DFT results

BaNi (space group P6₃/mmc)
functional: r²SCAN+rVV10
elastic modulus c11: 53.7 GPa
elastic modulus c12: 21.7 GPa
elastic modulus c13: 5.7 GPa
elastic modulus c33: 31.5 GPa
elastic modulus c44: 0.8 GPa

LiBaLaSe3 (space group Cmcm)
functional: r²SCAN+rVV10
Ba 5p electron count per atom (filled states): 6.0
occupied Ba 5p band center relative to the valence band maximum: -12.27 eV
La 5d electron count per atom (filled states): 1.8
La 4f electron count per atom (filled states): 0.2
occupied La 4f band center relative to the valence band maximum: -0.75 eV
Se 4p electron count per atom (filled states): 5.0

C17H16N2O (space group P1)
functional: r²SCAN+rVV10
convex hull distance ΔE_hull: 194 meV/atom
cohesive energy: 5.07 eV atom⁻¹
crystallographic density Dx: 1.41 g/cm3

BaMgAg₃ (space group P6₃/mmc)
functional: r2SCAN meta-GGA
interband ε2 at 3 eV: 3.5
interband ε2 at 5 eV: 3.8

C5H4NO3PSn (space group P21/c)
functional: HSE06 hybrid DFT
calculated energy band gap: 3.89 eV

AgBiSnS₃ (space group P2₁/m)
functional: HSE06 with spin–orbit coupling
S (undoped, 900 K): -62 uV/K

ZrTi₂GaC (space group P4/mmm)
functional: r2SCAN meta-GGA
plasma frequency: 3.00 eV
rms Fermi velocity ⟨v_F²⟩^(1/2): 3.51 ×10⁵ m/s
ρ0 × λ: 20.0 ×10⁻¹⁶ Ω m²
lowest plasma frequency ωp: 3.00 eV
largest intraband plasma frequency: 3.01 eV
ρ0λ along the best axis: 19.5 ×10⁻¹⁶ Ω m²

Ti2HgI4 (space group C2/m)
functional: DFT (PBEsol)
formation energy per atom: -0.79 eV atom⁻¹

Rb₄ScPu₃Se₈ (space group R3̄m)
functional: r²SCAN+rVV10
closest Sc–Se contact distance: 2.79 angstrom
closest Pu–Se contact distance: 2.92 angstrom
closest Rb–Se contact distance: 3.38 angstrom

ZrAg₂Au (space group I4/mmm)
functional: DFT (PBEsol)
crystallographic density Dx: 11.81 g/cm3
average nearest-neighbor distance: 2.901 angstrom
unit-cell parameter a: 4.217 angstrom
lattice parameter c: 7.969 angstrom
avg. NN distance at the Zr site (12 neighbors): 2.928 angstrom

TiSi₃C₄ (space group P3m1), at 5 GPa
functional: r2SCAN meta-GGA
lowest Γ-point phonon frequency excluding acoustic modes (imaginary reported as negative): 115.5 cm⁻¹
mean phonon thermal conductivity κph at a temperature of 300 K: 147.2 W/m·K
lattice contribution to the thermal conductivity normal to the c axis at 300 K: 191.8 W/m·K
lattice thermal conductivity κL along c at 300 K: 58.20 W/m·K
average κL at 300 K (isotopically pure): 168.4 W/m·K

CsBiN (space group C2/m), +2% biaxial strain in the (010) plane
functional: DFT (PBEsol)
cell volume per atom: 37.1 Å3/atom